Calculated properties

formula; symmetry; functional; result
nickel ditelluride; Pa-3, cubic; r²SCAN; "mean phonon frequency (Ni) 147 cm-1; mean phonon frequency (Te) 110 cm-1"
KPaAs2; R-3m; r²SCAN+rVV10; "mean phonon frequency (K) 118 cm-1; mean phonon frequency (Pa) 107 cm-1; mean phonon frequency (As) 146 cm-1"
Li2UO4; Pnma; r²SCAN; "mean phonon frequency (Li) 355 cm-1; mean phonon frequency (U) 158 cm-1; mean phonon frequency (O) 385 cm-1"
BiLaO6Sn; P-31c, trigonal; r²SCAN; "mean phonon frequency (La) 116 cm-1; mean phonon frequency (Bi) 159 cm-1; mean phonon frequency (Sn) 206 cm-1; mean phonon frequency (O) 409 cm-1"
Ba2C4N4O4; P-1, triclinic; r²SCAN; "mean phonon frequency (Ba) 94 cm-1; mean phonon frequency (C) 951 cm-1; mean phonon frequency (O) 485 cm-1; mean phonon frequency (N) 664 cm-1"
HfS4Zr; C2/m, monoclinic; r²SCAN+rVV10; "mean phonon frequency (Hf) 109 cm-1; mean phonon frequency (Zr) 155 cm-1; mean phonon frequency (S) 257 cm-1"
ScNi2Si3; I4/mmm; r²SCAN; "mean phonon frequency (Sc) 192 cm-1; mean phonon frequency (Ni) 219 cm-1; mean phonon frequency (Si) 312 cm-1"
AgF12Ta2; P-1, triclinic; r²SCAN+rVV10; "mean phonon frequency (Ag) 150 cm-1; mean phonon frequency (Ta) 172 cm-1; mean phonon frequency (F) 315 cm-1"